DFT results

Formula, Space group, Case, Theory, Remark, Result
Ru2SrGeP, No. 107, "neutral oxygen at an interstitial site (O_i), 25-atom simulation cell", r²SCAN+rVV10, -, density of electronic states g(E) within roughly 0.4 eV on either side of the Fermi level 0.355 states/eV per atom
AlCo2Zr, No. 139, -, r2SCAN, -, density of electronic states g(E) within roughly 0.4 eV on either side of the Fermi level 0.424 states/eV per atom; spin polarisation in the vicinity of the Fermi level 59.77 %; largest atomic spin magnetic moment 0.797 μ_B
A15 Mo3Ge, -, -, r2SCAN, -, density of electronic states g(E) within roughly 0.4 eV on either side of the Fermi level 0.480 states/eV per atom
Ag2Au8Sc, No. 12, -, r²SCAN+D3(BJ), -, density of electronic states g(E) within roughly 0.4 eV on either side of the Fermi level 0.268 states/eV per atom
SnGaMg14, No. 187, "neutral gallium-on-magnesium antisite defect (Ga_Mg) (next to 12 Mg), 32-atom simulation cell", PBEsol, -, density of electronic states g(E) within roughly 0.4 eV on either side of the Fermi level 0.417 states/eV per atom
WZnN2, No. 186, "silicon atom occupying a nitrogen lattice site (Si_N) (6-fold site), dopant: Si, 25%", PBEsol, -, density of electronic states g(E) within roughly 0.4 eV on either side of the Fermi level 0.339 states/eV per atom
Sc2AsO, No. 166, "chlorine atom occupying an oxygen lattice site (Cl_O), dopant: Cl, 25%", LDA, -, density of electronic states g(E) within roughly 0.4 eV on either side of the Fermi level 0.418 states/eV per atom
ZrScSr2O6, No. 14, -, PBEsol, -, density of electronic states g(E) within roughly 0.4 eV on either side of the Fermi level 0.886 states/eV per atom
CrPd5P, P4/mmm, "neutral P-on-Cr antisite, 28-atom cell", LDA, -, density of electronic states g(E) within roughly 0.4 eV on either side of the Fermi level 0.622 states/eV per atom; spin polarisation in the vicinity of the Fermi level 61.08 %; total spin magnetic moment of the cell 10.67 μ_B; largest atomic spin magnetic moment 3.145 μ_B
Zr8Si3Ge, P422, -, HSE06, -, density of electronic states g(E) within roughly 0.4 eV on either side of the Fermi level 0.353 states/eV per atom
Y2HfPt3Si4, P-4m2, "neutral Hf interstitial, 30-atom cell", r2SCAN, -, density of electronic states g(E) within roughly 0.4 eV on either side of the Fermi level 0.403 states/eV per atom
Zn4PdY, No. 216, "hafnium atom occupying an yttrium lattice site (Hf_Y), substitution level 1/4", PBEsol, "doubtful: the cells may differ in a second way, such as a distortion that only some of them made, so their differences needn't come from the stated change", density of electronic states g(E) within roughly 0.4 eV on either side of the Fermi level 0.581 states/eV per atom